Computed values

Q: What does r²SCAN give for ZnPbTi4N2 (P-6m2)?
A: The unit cell volume (8 atoms) is 112.3 Å³.